r²SCAN+rVV10 run on Si51N36H13 glass (ρ = 2.370 g/cm³) (remark: a learned potential made the glass) finished: Young's modulus = 135.159 GPa, mean coordination = 3.560, mean bond length = 1.927 Å, formation energy = -0.574 eV/atom, pressure = -1.972 GPa
r²SCAN+rVV10 run on Si33B67 glass (ρ = 2.171 g/cm³) (remark: a learned potential made the glass) finished: Young's modulus = 161.005 GPa, mean coordination = 5.133, mean bond length = 1.952 Å, formation energy = 0.308 eV/atom, pressure = -4.666 GPa